DFT results

We ran DFT (r2SCAN) on Hf3AuCN [P-3m1] and found that its reflectance (450 nm) is 42 %, its reflectance (550 nm) is 53 %, its reflectance (633 nm) is 57 % and its reflectance (650 nm) is 58 %.

We ran r2SCAN+rVV10 on Zn2OSe [P4/nmm, tetragonal] and found that its net magnetic moment is 0.00 μB/atom.

We ran r2SCAN+rVV10 on ordered SnSe0.5S0.5 [Pmn21, orthorhombic] and found that its volume is 25.9 Å³/atom.

When Zr2CuAsP [P3m1, trigonal] (at 5 gigapascals) is calculated with DFT (r2SCAN), the volume is 16.7 Å³/atom.

When BaAt2·2H2O [C2/c, monoclinic] is calculated with DFT (r2SCAN), the formation energy is -1.33 eV/atom.

We ran DFT (r2SCAN) on 2H-CaGe2 and found that its interband ε2 (0.5 eV) is 0.78, its interband ε2 (0.75 eV) is 1.3, its interband ε2 (1 eV) is 2.6, its interband ε2 (1.25 eV) is 4.6, its interband ε2 (1.5 eV) is 6.5 and its interband ε2 (2 eV) is 12.

When La3CmO7 [Cmcm, orthorhombic] is calculated with r2SCAN shifted to the HSE06 gap, the refractive index at long wavelengths is 2.25, the electronic permittivity is 5.08, the refractive index at 589 nm is 2.37, the birefringence at long wavelengths is 0.202, the birefringence at 589 nm is 0.309 and the onset of direct absorption at 1 per μm is 1.39 eV.

When In4NSb3 [P3m1] is calculated with DFT (r2SCAN), the volume is 30.0 Å³/atom.

We ran DFT (r2SCAN) on Co2MnS4 [Imma] and found that its nearest neighbours (Co–S) is 2.20 Å and its nearest neighbours (Mn–S) is 2.37 Å.

We ran hybrid DFT (HSE06) on the strontium titanium molybdenum oxide Sr3TiMo2O9 [C2, monoclinic] and found that its calculated band gap is 1.22 eV.

When the lanthanum gallium germanide La5Ga2Ge5 [C2/m, monoclinic] is calculated with DFT (r2SCAN), the electrons per atom (filled shells, La 5d) is 2.1, the band centre from the Fermi level (filled shells, La 5d) is -2.02 eV, the electrons per atom (filled shells, La 4f) is 0.1, the band centre from the Fermi level (filled shells, La 4f) is -1.38 eV, the electrons per atom (filled shells, Ga 4s) is 1.0 and the band centre from the Fermi level (filled shells, Ga 4s) is -6.88 eV.

We ran r2SCAN+rVV10 on I-42d SiO2(100) on I4122 CdAs2(110) and found that its shortest distance across is 1.79 Å.

When substitutional Ir on the Cd site in cadmium arsenide CdAs2 [I4122, tetragonal] (1/8 substitution) is calculated with DFT (LDA), the calculated gap between filled and empty levels is 0.000 eV.

We ran r2SCAN+rVV10 on LaAu2Bi [P63/mmc] and found that its field gradient Vzz (La) is 0.75 ×10²¹ V/m², its field gradient's asymmetry (La) is 0.00, its quadrupole coupling size (La) is 3.72 MHz, its highest NQR line (La) is 0.797 MHz, its field gradient Vzz (Bi) is -53.6 ×10²¹ V/m² and its field gradient's asymmetry (Bi) is 0.00.

When Cs2InBiI6 [Fm-3m] is calculated with GW (G0W0@r2SCAN), the calculated smallest direct gap is 1.153 eV.

When CuAlTeS [Cc, monoclinic] is calculated with r2SCAN+SOC, the undoped Seebeck coefficient (best conducting, 900 K) is -269 μV/K, the undoped Seebeck coefficient (second, 900 K) is -630 μV/K and the undoped Seebeck coefficient (third, 900 K) is -775 μV/K.

We ran PBEsol+SOC on ThCoGa [P-62m] and found that its phonon-limited resistivity at 300 K is 52.0 μΩ cm.

When orthorhombic SrSn(010) on a monoclinic Bi2Se3O10(100) substrate, fit 2 is calculated with r2SCAN+rVV10 (remark: this method failed a lab check: work of separation), the work of separation is 0.930 J/m².

We ran r2SCAN+U+rVV10 on the rubidium silver manganese chloride RbAgMnCl6 [C2, monoclinic] and found that its mean electron effective mass is 16.00 m_e.

When the zirconium telluride Zr2Te5 [P21/m, monoclinic] is calculated with r2SCAN+rVV10, the formation energy is -0.92 eV/atom.

We ran r2SCAN+U on BiNiSbO6 [P42nm, tetragonal] (T = 600 K) and found that its lattice thermal conductivity within one 100 nm grain (a) is 4.9 W/(m K), its lattice thermal conductivity within one 100 nm grain (b) is 4.9 W/(m K) and its lattice thermal conductivity within one 100 nm grain (c) is 4.7 W/(m K).

When Engel's salt (KMgH9C2O10) is calculated with DFT (r2SCAN), the shear modulus is 18.6 GPa, the Young's modulus is 47.8 GPa, the Poisson ratio is 0.28, the density is 2.04 g/cm³, the hydrostatic bulk modulus is 30.3 GPa and the universal anisotropy index is 1.9.

We ran DFT (r2SCAN) on the iron aluminum germanide Fe3AlGe [R-3m, rhombohedral] and found that its largest atomic moment is 2.42 μB, its magnetisation is 0.00 T, its size of the spin polarisation at Fermi level is 0.00 % and its lead of parallel spins over the best other order is -12 meV per magnetic atom.

We ran r2SCAN+U on Na2CaMoF8 [Pmmm] and found that its electron density of states mass is 3.7 m_e, its effective density of conduction states at 300 K is 1.8e+20 per cm³, its distance to the next conduction band of its spin is 1.39 eV, its distance to the conduction bottom of the other spin is 0.93 eV, its hole mass is 6.9 m_e and its hole density of states mass is 4.6 m_e.